Calculations on KNbS₃ (Amm2) with optPBE-vdW (remark: doubtful: it relaxed to a cell whose proportions differ from the given one's by over 8%) yield a cell volume of 254.1 Å³, a number of atoms in the cell of 10 and a volume per atom of 25.41 Å³.